DFT results

Y-Au-Ga compound Y₂AuGa₈ (space group P4/mmm) / r2SCAN meta-GGA / energy above the ground-state hull 82 meV atom⁻¹ / cohesion energy 3.54 eV atom⁻¹ / D(E_F) 0.34 per eV per atom / unrenormalised electronic heat capacity coefficient 8.8 mJ/(mol K²) / calculated density 7.34 g/cm3 / formation enthalpy with spin-orbit coupling -0.422 eV atom⁻¹
Y-Fe-Ga compound YFe₂Ga₃ (space group Cmcm) / r2SCAN meta-GGA / energy above the ground-state hull 127 meV atom⁻¹ / cohesion energy 3.98 eV atom⁻¹ / D(E_F) 0.48 per eV per atom / unrenormalised electronic heat capacity coefficient 6.78 mJ/(mol K²) / calculated density 6.80 g/cm3
Mg-Hf-Pd compound Mg₅HfPd₄ (space group P4/mmm) / r2SCAN meta-GGA / energy above the ground-state hull 75 meV atom⁻¹ / cohesion energy 3.66 eV atom⁻¹ / D(E_F) 0.41 per eV per atom / unrenormalised electronic heat capacity coefficient 9.7 mJ/(mol K²) / calculated density 7.12 g/cm3 / formation enthalpy with spin-orbit coupling -0.528 eV atom⁻¹
Al₂Mg₂Te₂Se₃ (space group P3̄m1) / r2SCAN+rVV10 / constant-volume heat capacity at 50 K 73.8 J/(mol K) / constant-volume heat capacity at 100 K 138.6 J/(mol K) / constant-volume heat capacity at 200 K 190.8 J/(mol K) / constant-volume heat capacity at 298 K 207.9 J/(mol K) / constant-volume heat capacity at 600 K 219.6 J/(mol K) / constant-volume heat capacity at 1000 K 223.2 J/(mol K)
lanthanum ruthenium rhodium silicide (La₂Ru₃RhSi₄) (space group P4̄m2) / r2SCAN meta-GGA / energy above the ground-state hull 0.0 meV atom⁻¹ / cohesion energy 6.09 eV atom⁻¹ / D(E_F) 0.43 per eV per atom / unrenormalised electronic heat capacity coefficient 10.1 mJ/(mol K²) / calculated density 7.42 g/cm3
palladium platinum indium telluride (Pd₃PtIn₂Te₆) (space group P3̄m1) / r2SCAN+rVV10 / energy above the ground-state hull 17 meV atom⁻¹ / cohesion energy 3.74 eV atom⁻¹ / D(E_F) 0.32 per eV per atom / unrenormalised electronic heat capacity coefficient 9.1 mJ/(mol K²) / calculated density 8.45 g/cm3 / formation enthalpy with spin-orbit coupling -0.408 eV atom⁻¹
Zr-Tc-Pd compound Zr₂TcPd (space group Fm3̄m) / r2SCAN meta-GGA / energy above the ground-state hull 65 meV atom⁻¹ / cohesion energy 5.99 eV atom⁻¹ / D(E_F) 0.74 per eV per atom / unrenormalised electronic heat capacity coefficient 6.96 mJ/(mol K²) / calculated density 8.90 g/cm3
BaCa4Mg (space group Pmma) / r2SCAN meta-GGA / energy above the ground-state hull 42 meV atom⁻¹ / cohesion energy 2.00 eV atom⁻¹ / D(E_F) 0.86 per eV per atom / unrenormalised electronic heat capacity coefficient 12.18 mJ/(mol K²) / calculated density 2.02 g/cm3
Nb-Pt-Sn compound Nb₆PtSn (space group Pm3̄) / r2SCAN meta-GGA / energy above the ground-state hull 41 meV atom⁻¹ / cohesion energy 6.24 eV atom⁻¹ / D(E_F) 1.33 per eV per atom / unrenormalised electronic heat capacity coefficient 25.04 mJ/(mol K²) / calculated density 10.08 g/cm3 / formation enthalpy with spin-orbit coupling -0.307 eV atom⁻¹
B31 nickel monosilicide (NiSi) / r2SCAN, quasi-harmonic to first order, at constant pressure, with the electrons' part, if any / C_P (r²SCAN, T = 300 K) 44.4 J/(mol K); vs measured: heat capacity = 45.63 J/(mol K) (293 K)
CsCl-type RhIn (space group Pm-3m), +0.5% uniaxial strain along [111] / PBEsol+DMFT / coefficient of the T-linear term in the electronic heat capacity 4.494 mJ/(mol K²)
PtSn with 5 of 10 Pt atoms replaced by Co and 4 of 10 Sn atoms by Al / r2SCAN meta-GGA (remark: it fails the test of stability) / (V_compound − V_elements)/V_elements -4.64 % / formation enthalpy -0.3591 eV/atom / signed distance to the convex hull of competing phases (negative if stable) 0.2082 eV/atom